First-principles data

C16H20BrN [P21] was studied in r2SCAN+rVV10, where its electron occupation of the 2p subshell per carbon atom equals 2.9, its occupied C 2p band center relative to the valence band maximum equals -4.44 eV, its electron occupation of the 1s subshell per hydrogen atom equals 0.7, its occupied H 1s band center relative to the valence band maximum equals -4.85 eV, its electron occupation of the 2p subshell per nitrogen atom equals 3.6 and its occupied N 2p band center relative to the valence band maximum equals -3.17 eV.

Cs2AgAs [Cmcm] was studied in r2SCAN+SOC, where its formation energy from the elements equals -0.5 eV per atom.

Within DFT-r2SCAN, delafossite LaCuO2 [R-3m] (at 600 K) is found to have a κL of 6.0 W/(m·K), a lattice thermal conductivity κ_pure of isotopically pure material of 6.0 W/(m·K), a lattice thermal conductivity at a crystallite size of 100 nm of 3.4 W/(m·K), a thermal diffusivity of the lattice of 2.7 mm²/s, a constant-volume heat capacity of 2.18 MJ/(m³ K) and a heat-capacity-weighted anharmonic linewidth (% of frequency) of 6.3.

BaHf4(PO4)6 [R-3] was studied in DFT-r2SCAN, where its elastic tensor component C15 equals -2.8 GPa.